{"compound": "(110) Ag2Br4Pb surface", "space_group": "C2/m, monoclinic", "system": "d_slab = 8.5 Å", "method": "DFT-PBEsol", "surface electron affinity (EA) [eV]": 3.48}
{"compound": "(010) Cd2Mg2S3Se surface", "space_group": "Cm, monoclinic", "system": "d_slab = 4.1 Å", "method": "PBEsol+D3(BJ)", "surface electron affinity (EA) [eV]": 3.52}
{"compound": "(001) BaHfSe3 surface", "space_group": "Cmcm, orthorhombic", "system": "d_slab = 13.0 Å", "method": "DFT (LDA)", "surface electron affinity (EA) [eV]": 4.06}
{"compound": "(10-10) Cl6Cs2Pb surface", "space_group": "P-3m1, trigonal", "system": "d_slab = 12.6 Å", "method": "DFT-PBEsol", "surface electron affinity (EA) [eV]": 4.94}
{"compound": "roquesite (CuInS2)", "system": "(101) surface plane, outermost layer S, subsurface In, from the bulk band edges", "method": "DFT (r2SCAN)", "surface electron affinity (EA) [eV]": 4.95, "experiment": "CuInS2 (chalcopyrite, I-42d): surface electron affinity = 4.04 eV"}
{"compound": "(110) Cl2Cu2O5Te2 surface", "space_group": "P-4, tetragonal", "system": "outermost layer O, subsurface Cl, from the bulk band edges", "method": "hybrid DFT (HSE06)", "surface electron affinity (EA) [eV]": 4.05}
{"compound": "AgCuGa2Se4", "space_group": "I-4", "system": "(101) surface, ending in Se over Ga, Se and Ga, from the bulk band edges", "method": "DFT (r2SCAN)", "surface electron affinity (EA) [eV]": 4.77}
{"compound": "(001) CaNSbSr2 surface", "space_group": "P4/mmm, tetragonal", "system": "outermost layer a half-occupied layer of Sr2N, subsurface CaSb, from the bulk band edges", "method": "hybrid DFT (HSE06)", "surface electron affinity (EA) [eV]": 1.31}
{"compound": "(100) B2S3 surface", "space_group": "P21/c, monoclinic", "system": "outermost layer B, subsurface 2 S and B, from the bulk band edges", "method": "hybrid DFT (HSE06)", "surface electron affinity (EA) [eV]": 4.08}
{"compound": "(001) O2Sn surface", "space_group": "Fd-3m, cubic", "system": "d_slab = 11.2 Å", "method": "DFT (r2SCAN)", "surface electron affinity (EA) [eV]": 4.93, "experiment": "O2Sn (rutile, P42/mnm): surface electron affinity = 4.5 eV (approximate, from conduction band minimum versus vacuum)"}
{"compound": "Na3BS3", "space_group": "C2/c", "system": "(001) surface, ending in half a plane of Na over BS3, from the bulk band edges", "method": "DFT (r2SCAN)", "surface electron affinity (EA) [eV]": 1.03}
{"compound": "(10-1) S3Sc2 surface", "space_group": "C2/m, monoclinic", "system": "outermost layer S3Sc2, subsurface S3Sc2, from the bulk band edges", "method": "hybrid DFT (HSE06)", "surface electron affinity (EA) [eV]": 4.18}
{"compound": "(010) Ag2BaS4Sn surface", "space_group": "I222, orthorhombic", "system": "outermost layer 2 S, subsurface BaAg2Sn, from the bulk band edges", "method": "hybrid DFT (HSE06)", "surface electron affinity (EA) [eV]": 4.16}
{"compound": "NaS2", "space_group": "I-42d", "system": "(001) surface, ending in 2 S over Na, 2 S and 2 Na, from the bulk band edges", "method": "DFT (r2SCAN)", "surface electron affinity (EA) [eV]": 3.36}
{"compound": "(10-14) rhombohedral perovskite CuLaO3 surface", "system": "outermost layer O, subsurface LaCuO, from the bulk band edges", "method": "DFT (r2SCAN)", "surface electron affinity (EA) [eV]": 5.66}
{"compound": "(010) BaGa4Se7 surface", "space_group": "Pc, monoclinic", "system": "outermost layer a half-occupied layer of Se, subsurface BaGaSe, from the bulk band edges", "method": "r2SCAN+rVV10", "surface electron affinity (EA) [eV]": 3.45}
{"compound": "(100) LuO3Ti surface", "space_group": "Pnma, orthorhombic", "system": "outermost layer 2 O, subsurface Lu, from the bulk band edges", "method": "r2SCAN+U", "surface electron affinity (EA) [eV]": 2.26}
{"compound": "(010) GeO6Te2 surface", "space_group": "P21/c, monoclinic", "system": "outermost layer O, subsurface O, TeO and Ge, from the bulk band edges", "method": "hybrid DFT (HSE06)", "surface electron affinity (EA) [eV]": 3.64}
{"compound": "hexagonal BN", "system": "atomically thin sheet, 2 layers thick", "method": "HSEsol", "surface electron affinity (EA) [eV]": 0.97, "experiment": "BN (cubic, F-43m): surface electron affinity = -0.3 eV"}
{"compound": "(001) O7P2Pt surface", "space_group": "P21/c, monoclinic", "system": "outermost layer a half-occupied layer of O, subsurface O, P, PO2, a half-occupied layer of O and O, from the bulk band edges", "method": "hybrid DFT (HSE06)", "surface electron affinity (EA) [eV]": 8.04}
{"compound": "Tl2Fe3S4", "space_group": "Ibam", "system": "(123) surface, ending in 2 Fe over Fe, from the bulk band edges", "method": "DFT (r2SCAN)", "surface electron affinity (EA) [eV]": 3.92}
{"compound": "(101) GaPt2SbTi2 surface", "space_group": "I-42d, tetragonal", "system": "outermost layer TiSb, subsurface Pt and TiGa, from the bulk band edges", "method": "DFT (r2SCAN)", "surface electron affinity (EA) [eV]": 3.63}
{"compound": "GeS2Se2Sn", "space_group": "P21/m, monoclinic", "system": "atomically thin sheet, 4 layers thick", "method": "hybrid DFT (HSE06)", "surface electron affinity (EA) [eV]": 5.25}
{"compound": "Mg2Nb2O7", "space_group": "C2/m", "system": "(021) surface, ending in O over O, from the bulk band edges", "method": "DFT (r2SCAN)", "surface electron affinity (EA) [eV]": 4.74}